First-principles data

* HfTiCH2 in P3m1: r²SCAN crystallographic density Dx 8.61 g/cm^3, E_hull (compound itself excluded from the hull) 28 meV atom⁻¹, atomization energy per atom 5.50 eV/atom, DOS at the Fermi level 0.15 per eV per atom
* Ni11P4 in P1: r²SCAN crystallographic density Dx 7.54 g/cm^3, atomization energy per atom 4.62 eV/atom, DOS at the Fermi level 0.467 per eV per atom
* beta-Li3TaO4 in C2/c: r²SCAN crystallographic density Dx 5.93 g/cm^3, E_hull (compound itself excluded from the hull) -26 meV atom⁻¹, atomization energy per atom 5.72 eV/atom
* wurtzite GaAs in P63mc: r2SCAN+rVV10 crystallographic density Dx 5.34 g/cm^3, E_hull (compound itself excluded from the hull) 12 meV atom⁻¹, atomization energy per atom 3.48 eV/atom [lab value: GaAs (F-43m): density 5.32 g/cm³ (semi-insulating), cohesive energy 146 kcal/mol]
* Nb2PbO6 in P-31m: r2SCAN+rVV10 crystallographic density Dx 6.33 g/cm^3, E_hull (compound itself excluded from the hull) 44 meV atom⁻¹, atomization energy per atom 6.36 eV/atom [lab value: Nb2PbO6 (changbaiite, R3m): density 6.48 g/cm³]
* HfV2C in P4/nmm: r2SCAN+rVV10 crystallographic density Dx 9.04 g/cm^3, E_hull (compound itself excluded from the hull) 59 meV atom⁻¹, atomization energy per atom 6.57 eV/atom, DOS at the Fermi level 0.74 per eV per atom
* LaTlSe2 in R-3m: r2SCAN+rVV10 crystallographic density Dx 6.55 g/cm^3, E_hull (compound itself excluded from the hull) -7 meV atom⁻¹, atomization energy per atom 4.63 eV/atom
* Ba2ZnTeO6 in R-3m: r²SCAN crystallographic density Dx 6.63 g/cm^3, E_hull (compound itself excluded from the hull) -41 meV atom⁻¹, atomization energy per atom 4.69 eV/atom
* MgTi2Pd2 in I4/mmm: r²SCAN crystallographic density Dx 6.98 g/cm^3, E_hull (compound itself excluded from the hull) -16 meV atom⁻¹, atomization energy per atom 4.43 eV/atom, DOS at the Fermi level 0.57 per eV per atom
* Pt2CoO6 in P-31m: r²SCAN crystallographic density Dx 8.68 g/cm^3, atomization energy per atom 4.39 eV/atom
* Zn4CdCl10 in R-3m: r2SCAN+rVV10 crystallographic density Dx 3.72 g/cm^3, E_hull (compound itself excluded from the hull) 26 meV atom⁻¹, atomization energy per atom 2.81 eV/atom
* RhFeSi in Pnma: r²SCAN crystallographic density Dx 8.04 g/cm^3, atomization energy per atom 5.42 eV/atom, DOS at the Fermi level 0.47 per eV per atom
* PtFe6MnN2 in P4/mmm: r²SCAN crystallographic density Dx 8.98 g/cm^3, atomization energy per atom 4.85 eV/atom, DOS at the Fermi level 0.521 per eV per atom
* OsTc2Ta2Zr in Pmma: r²SCAN crystallographic density Dx 14.11 g/cm^3, E_hull (compound itself excluded from the hull) 17 meV atom⁻¹, atomization energy per atom 7.62 eV/atom, DOS at the Fermi level 0.21 per eV per atom
* Co2PaSi2 in I4/mmm: r²SCAN crystallographic density Dx 9.28 g/cm^3, E_hull (compound itself excluded from the hull) -89 meV atom⁻¹, atomization energy per atom 5.74 eV/atom, DOS at the Fermi level 0.49 per eV per atom
* SnCsI3 in C2/m: r²SCAN crystallographic density Dx 4.24 g/cm^3, E_hull (compound itself excluded from the hull) 44 meV atom⁻¹, atomization energy per atom 2.57 eV/atom
* IrMnAs in P21/m: r²SCAN crystallographic density Dx 11.21 g/cm^3, atomization energy per atom 4.69 eV/atom, DOS at the Fermi level 0.414 per eV per atom
* ThGe2O6 in P-31m: r²SCAN crystallographic density Dx 7.32 g/cm^3, E_hull (compound itself excluded from the hull) 9 meV atom⁻¹, atomization energy per atom 6.02 eV/atom
* Rb2KScF6 in P21/c: r²SCAN crystallographic density Dx 3.36 g/cm^3, E_hull (compound itself excluded from the hull) -15 meV atom⁻¹, atomization energy per atom 4.73 eV/atom
* Ag3IBr2Cl2 in C2/m: r2SCAN+D4 crystallographic density Dx 5.52 g/cm^3, E_hull (compound itself excluded from the hull) 26 meV atom⁻¹
* BeCs2S2 in Ibam: r²SCAN crystallographic density Dx 3.79 g/cm^3, E_hull (compound itself excluded from the hull) 48 meV atom⁻¹, atomization energy per atom 3.51 eV/atom
* SrFeH8 in Cmcm, no spin: PBE crystallographic density Dx 2.93 g/cm^3, atomization energy per atom 2.66 eV/atom
* RbMnPdBr5 in P21/m: r2SCAN+U+rVV10 crystallographic density Dx 4.45 g/cm^3
* FeMnLaGe2 in I-4m2: r²SCAN crystallographic density Dx 6.93 g/cm^3, E_hull (compound itself excluded from the hull) 36 meV atom⁻¹, atomization energy per atom 4.45 eV/atom, DOS at the Fermi level 0.20 per eV per atom